Simulation summary

Calculations on Mn2V (I4/mmm) with r²SCAN yield a formation energy of 0.15 eV atom⁻¹. Calculations on STe2Zr (P21/m) with r²SCAN+rVV10 yield a formation energy of -1.04 eV atom⁻¹. With r²SCAN, we obtain for CrFe2Rh5 (Pbam) a formation energy of -0.14 eV atom⁻¹. With r²SCAN, we obtain for Au2BiCd (P-6m2) a formation energy of -0.11 eV atom⁻¹. Calculations on Lu3ScS3O4 (Amm2) with PBEsol yield a formation energy of -2.88 eV atom⁻¹. Calculations on GeLu2O5 (P21/c) with r²SCAN yield a formation energy of -3.14 eV atom⁻¹. Calculations on Ba5Ga (P4/mmm) with r²SCAN yield a formation energy of -0.16 eV atom⁻¹. With r²SCAN, we obtain for GaPd4Sb3Sr2 (P-4m2) a formation energy of -0.83 eV atom⁻¹. With LDA, we obtain for C4Ca3Co (C2/m) a formation energy of -0.10 eV atom⁻¹. Calculations on Al2O6W (P42/mnm) with r²SCAN+U yield a formation energy of -2.86 eV atom⁻¹. Calculations on W2N3 (P31) with r²SCAN yield a formation energy of -0.56 eV atom⁻¹. Calculations on Fe6TiV5 (Cmmm) with r²SCAN yield a formation energy of -0.09 eV atom⁻¹. Calculations on CaF8LiPu (C2) with r²SCAN yield a formation energy of -3.57 eV atom⁻¹. With r²SCAN, we obtain for Ag2LaPd5 (I4/mmm) a formation energy of -0.44 eV atom⁻¹. Calculations on FeSn2 (Fmmm) with LDA (remark: doubtful: it includes the strain energy of another functional's geometry) yield a formation energy of 0.06 eV atom⁻¹. Calculations on tellurium pentoxide (P21) with r²SCAN+rVV10 yield a formation energy of -1.06 eV atom⁻¹. With SevenNet-l3i5 (machine-learned potential), we obtain for AgSe8W6 (R-3) a formation energy of -0.30 eV atom⁻¹. With r²SCAN, we obtain for Rh3ZnZr2 (P-3m1) a formation energy of -0.81 eV atom⁻¹. Calculations on SnGe7 (R3) with PET-OMat-S (machine-learned potential) yield a formation energy of 0.12 eV atom⁻¹. With r²SCAN+rVV10, we obtain for C20H10F2N2O2 (P-1) a formation energy of -0.10 eV atom⁻¹. With HSE06+D3, we obtain for Bi2Pb3Po2S4 (R-3m) a formation energy of -0.44 eV atom⁻¹. Calculations on SSc6Se2 (P21/c) with r²SCAN yield a formation energy of -1.24 eV atom⁻¹. With BLYP, we obtain for TaPtNi2 (P4/mmm) a formation energy of -0.36 eV atom⁻¹. Calculations on Ag4Sc5Zn (P4/mmm) with MS-PBEl (remark: doubtful: it includes the strain energy of another functional's geometry) yield a formation energy of -0.38 eV atom⁻¹. With r²SCAN, we obtain for Ba2Pd2Zn (C2/c) a formation energy of -0.53 eV atom⁻¹. Calculations on Fe3MnPdPt (Pmm2) with LDA (remark: doubtful) yield a formation energy of -0.01 eV atom⁻¹. With r²SCAN, we obtain for FSTb (P4/nmm) a formation energy of -3.38 eV atom⁻¹. Calculations on Cu2K2SSe (Amm2) with r²SCAN yield a formation energy of -0.85 eV atom⁻¹. Calculations on BaCaS4Sr2 (Cmmm) with PET-OMAD-S+D3(BJ) (machine-learned potential) yield a formation energy of -2.33 eV atom⁻¹. Calculations on Al4PSb3 (R3m) with LDA yield a formation energy of -0.25 eV atom⁻¹. With AM05, we obtain for Pt3Hg2 (P-3m1) (remark: doubtful: it includes the strain energy of another functional's geometry) a formation energy of 0.11 eV atom⁻¹. With LDA, we obtain for Al3InP3Sb (Pmm2) a formation energy of -0.38 eV atom⁻¹.